Computed values

According to PET-OMat-S (machine-learned potential), Mg4IrPtAl2 in P-6m2 has a lowest zone-center optical phonon frequency (negative if imaginary) of 72.81 cm^-1.
At the r2SCAN+D3(BJ) level, SrBiAsO6 in P312 shows an atomic volume of 14.1 Å³ per atom.
According to r2SCAN, Ni4Pt3 in Immm has a Ni 3d partial density of states at the Fermi level per eV per Ni atom of 1.25 and a Pt 5d partial density of states at the Fermi level per eV per Pt atom of 0.53.
At the r2SCAN level, YScP2 in R-3m shows an absorption cross section per unit volume of a small sphere in water from 400 to 700 nm of 13 μm²/μm³ and an absorption cross section per unit volume of a small sphere in water from 700 to 1350 nm of 4.1 μm²/μm³.
According to r2SCAN, Sc4Sb2AsTe in P2/m has a lightness in the CIE L*a*b* color space of 68, a CIELAB a* (+ red, − green) of 1, a colour coordinate b* of -4 and a CIELAB chroma of 4.
According to r2SCAN+rVV10, K3Tl5Br8 in R-3m has an atomic volume of 35.7 Å³ per atom.
According to r2SCAN, La7Ni5In6Ge3 in P-6 has a formation energy from the elements of -0.68 eV per atom.
According to HSE06, SrPbBr4 in P2/m has a computed E_gap of 4.05 eV.
At the r2SCAN+rVV10 level, LiPuBr6 in C2/m shows an electron DOS effective mass of 25 m₀, an effective DOS Nc (T = 300 K) of 3e+21 cm⁻³, a spacing of the two lowest conduction bands in the spin channel of the CBM of 0.01 eV, a hole effective mass of 3.5 m₀, an effective hole mass in the layer plane of 2.9 m₀ and a mdh* of 5.2 m₀.
At the LDA level, 2H-YCuO2 (-4.5% (0001) biaxial strain, out-of-plane dimension fixed) shows a computed min. direct gap of 2.854 eV.
At the r2SCAN+rVV10 and r2SCAN level, TeSe2 in P1 (remark: signs depend on the cell's orientation) shows a piezoelectric constant d21 of 5.3 pC/N, a piezoelectric constant d22 of 1.5 pC/N, a piezoelectric constant d23 of -8.2 pC/N, a piezoelectric constant d24 of 0.1 pC/N, a piezoelectric constant d25 of 6.5 pC/N and a piezoelectric constant d26 of 4.7 pC/N.
According to r2SCAN+rVV10, Al6Sb4Te3(10-11) surface in R3 has a surface energy per unit area of 0.62 J m-2.
According to HSE06, bazirite (barium zirconium trisilicate) has an ion-clamped dielectric constant of 2.77, a RI of 1.66, a birefringence δ of 0.005, a below-gap reflectance of 0.062 and an electronic polarizability of 17.7 Å³ per formula unit. Experimentally, it has a refractive index of 1.685 (bazirite, at 589 nm, along c, synthetic).
According to r2SCAN, Ga2Al4O8(O2) in Pnnm has a theoretical density of 3.52 g/cm^3, a decomposition energy ΔEd (compound minus competing phases) of 111 meV per atom and a crystal binding energy relative to isolated atoms of 5.64 eV per atom.
According to r2SCAN+rVV10, Ge(110) [Fd-3m] with a Mg3Sb2(0001) [P-3m1] overlayer, fit 2 has a separation work of 1.10 J m-2, a shortest distance across the interface of 2.58 Å and an interface dipole Δ of -1.23 eV.
According to r2SCAN+rVV10, La3SnO in Cmmm has a hyperbolic bandwidth of 0.00 eV and a mean imaginary part of the interband dielectric function from 800 to 2500 nm of 33.